Computed values

rhombohedral Ca$_{3}$In$_{4}$O$_{9}$ (R32); DFT (PBEsol); cell volume V (hexagonal axes, Z = 3) 662.0 Å³; volume per atom 13.79 Å³
orthorhombic CaZn$_{2}$GaAl (F222); r²SCAN+D3(BJ); cell volume V 367.4 Å³; number of atoms in the cell 20
WO3 (Pbcm); PET-OMat-S (machine-learned potential) (remark: doubtful); cell volume V 229.6 Å³; number of formula units Z 4
rhombohedral Y$_{4}$NiRh$_{2}$Pd (R$\bar{3}$m); DFT (PBEsol); cell volume V (hexagonal axes) 468.2 Å³; number of formula units Z 3
orthorhombic Li$_{8}$Sm$_{7}$Ge$_{10}$ (Cmmm); r2SCAN meta-GGA; cell volume V (Z = 2) 988.0 Å³
monoclinic PdClF (Pc); r²SCAN+rVV10; cell volume V 102.3 Å³; number of formula units Z 2
triclinic NiV$_{2}$Te$_{2}$O$_{10}$ (P$\bar{1}$); r²SCAN+U; cell volume V (Z = 1) 178.7 Å³
Hf3TiPt6 (Amm2); r2SCAN meta-GGA; cell volume V (20 atoms) 342.1 Å³
1:2 ordered perovskite Ba$_{3}$MgNb$_{2}$O$_{9}$; BLYP; cell volume V (15 atoms) 217.1 Å³
rhombohedral InGaSbBi (R3m); DFT (PBEsol); cell volume V (hexagonal axes, Z = 12) 1600 Å³; volume per atom 33.33 Å³
orthorhombic Y$_{2}$Re$_{4}$SiGeC$_{2}$ (Amm2); DFT (PBEsol); cell volume V (20 atoms) 311.7 Å³; volume per atom 15.59 Å³
rhombohedral HfZr$_{2}$Al$_{4}$C$_{6}$ (R$\bar{3}$m); r2SCAN meta-GGA; cell volume V (hexagonal axes, 39 atoms) 471.5 Å³; volume per atom 12.09 Å³
orthorhombic Cu$_{3}$Au$_{13}$ (Amm2); r2SCAN meta-GGA; cell volume V 528.6 Å³; number of formula units Z 2
tetragonal Cs$_{2}$Sn$_{2}$Cl$_{3}$Br$_{3}$ (P$\bar{4}$m2); DFT-LDA; cell volume V (10 atoms) 346.9 Å³; volume per atom 34.69 Å³
FeOCl-type TiNBr; r²SCAN+D4; cell volume V 110.7 Å³; number of atoms in the cell 6
tetragonal Al$_{3}$As$_{2}$Sb (I$\bar{4}$m2); PET-OMAD-S (machine-learned potential); cell volume V 298.3 Å³; number of formula units Z 2
tetragonal Os$_{2}$Ge$_{3}$ (P$\bar{4}$c2); MACE-MPA-0 (machine-learned potential); cell volume V (20 atoms) 314.5 Å³
orthorhombic Sn$_{4}$Cd$_{5}$PbSe$_{2}$Te$_{8}$ (Amm2); PET-OMAD-S (machine-learned potential); cell volume V 1132 Å³; number of formula units Z 2; volume per atom 28.29 Å³
cubic Mg$_{3}$CTe (Pm$\bar{3}$m); DFT (PBEsol); cell volume V (Z = 1) 88.70 Å³
trigonal In$_{7}$GaTeSe$_{7}$ (P3m1); vdW-DF-C09; cell volume V 466.6 Å³; number of formula units Z 1
monoclinic NbF$_{5}$ (C2/m); r²SCAN0; cell volume V (Z = 8) 690.2 Å³
CuPt-ordered In$_{2}$PAs (R3m); r2SCAN meta-GGA; cell volume V (hexagonal axes) 325.1 Å³; number of formula units Z 3
monoclinic BaSrF$_{4}$ (P2$_{1}$/c); r2SCAN meta-GGA; cell volume V 406.6 Å³; number of formula units Z 4
hexagonal Er$_{3}$Rh$_{2}$In$_{3}$ (P$\bar{6}$2m); r2SCAN meta-GGA; cell volume V (8 atoms) 176.2 Å³